Computed values

1. rhombohedral Ca$_{2}$MgRhO$_{6}$ (space group R$\bar{3}$, rhombohedral), (0001) biaxial strain, ε$_{∥}$ = -3.6%, ε$_{⊥}$ = 0: DFT-r2SCAN (remark: not the ground state; doubtful) E$_{strained}$ − E$_{unstrained}$ 39.33 meV per atom
2. cubic AlVO$_{4}$ (space group F$\bar{4}$3m, cubic), (001) biaxial strain, ε$_{∥}$ = +2%, ε$_{⊥}$ = 0: DFT-PBEsol E$_{strained}$ − E$_{unstrained}$ 9.892 meV per atom, avg. in-plane stress (+ = tension) 3.776 GPa
3. monoclinic In$_{2}$BiSbS$_{2}$ (space group Cm, monoclinic), uniaxial strain ∥ [010]: -2%: r2SCAN+D3(BJ) E$_{strained}$ − E$_{unstrained}$ 2.248 meV per atom, axial stress under uniaxial loading (tensile positive) -1.230 GPa
4. rhombohedral SiCl$_{3}$ (space group R$\bar{3}$, rhombohedral), (0001) biaxial strain, ε = -0.8%: PET-MAD-S 1.6+D3(BJ) (machine-learned potential) E$_{strained}$ − E$_{unstrained}$ 0.225 meV per atom, avg. in-plane stress (+ = tension) -0.166 GPa
5. orthorhombic LaAuZn$_{2}$Si (space group Imm2, orthorhombic), uniaxial strain ∥ [100]: -2.4%: PET-MAD-S 1.6 (machine-learned potential) E$_{strained}$ − E$_{unstrained}$ 3.216 meV per atom, axial stress under uniaxial loading (tensile positive) -2.252 GPa
6. orthorhombic Al$_{2}$O$_{3}$ (space group Cmc2$_{1}$, orthorhombic), (001) biaxial strain, ε = +2%: DFT-PBEsol E$_{strained}$ − E$_{unstrained}$ 7.404 meV per atom, avg. in-plane stress (+ = tension) 4.653 GPa
7. orthorhombic BaSrPbF$_{6}$ (space group Imm2, orthorhombic), uniaxial strain ∥ [100]: +1%: PET-OMat-S (machine-learned potential) E$_{strained}$ − E$_{unstrained}$ 0.374 meV per atom, axial stress under uniaxial loading (tensile positive) 0.662 GPa
8. tetragonal CoPt$_{8}$ (space group I4/mmm, tetragonal), (001) biaxial strain, ε$_{∥}$ = +1.5%, ε$_{⊥}$ = 0: SevenNet-0 (machine-learned potential) E$_{strained}$ − E$_{unstrained}$ 9.509 meV per atom, avg. in-plane stress (+ = tension) 6.464 GPa